Compound & Symmetry & Method & Result & observed \\
\hline
RbBa$_{2}$RuO$_{5}$ & No. 71 & r2SCAN & energy above hull (E$_{hull}$) 14 meV/atom; crystal binding energy relative to isolated atoms 4.92 eV per atom; density 5.85 g/cm³ & - \\
Si$_{2}$H$_{2}$S$_{3}$ & No. 114 & r²SCAN+rVV10 & energy above hull (E$_{hull}$) 0.0 meV/atom; crystal binding energy relative to isolated atoms 3.87 eV per atom; density 2.00 g/cm³ & - \\
K$_{2}$BaSb$_{2}$O$_{7}$ & No. 139 & r2SCAN & energy above hull (E$_{hull}$) 44 meV/atom; crystal binding energy relative to isolated atoms 4.37 eV per atom; density 5.38 g/cm³; energy of formation including the spin-orbit interaction -1.967 eV per atom & - \\
Ba$_{2}$SrTeO$_{6}$ & No. 12 & r2SCAN & energy above hull (E$_{hull}$) 0.0 meV/atom; crystal binding energy relative to isolated atoms 5.08 eV per atom; density 6.12 g/cm³; energy of formation including the spin-orbit interaction -2.555 eV per atom & - \\
Sr$_{4}$SbSe$_{2}$ & No. 63 & r²SCAN+rVV10 & energy above hull (E$_{hull}$) 71 meV/atom; crystal binding energy relative to isolated atoms 4.04 eV per atom; density 4.31 g/cm³; energy of formation including the spin-orbit interaction -1.759 eV per atom & - \\
C$_{7}$H$_{11}$CuI$_{2}$N$_{2}$ & No. 12 & r²SCAN+rVV10 & energy above hull (E$_{hull}$) 127 meV/atom; crystal binding energy relative to isolated atoms 4.36 eV per atom; density 2.73 g/cm³; energy of formation including the spin-orbit interaction -0.174 eV per atom & - \\
perovskite yttrium orthochromite & - & r²SCAN+U & energy above hull (E$_{hull}$) 0.0 meV/atom; density 5.73 g/cm³ & density = 5.746 g/cm³ (perovskite, from unit-cell volume) \\
K3B3O4(OH)4·2H2O & Cmc21 & r2SCAN & energy above hull (E$_{hull}$) 0.0 meV/atom; crystal binding energy relative to isolated atoms 4.63 eV per atom; density 2.21 g/cm³ & K3B3O6(H2O)4 (phase not stated): density = 2.25 g/cm³ (single crystal, 298 K, directly measured density) \\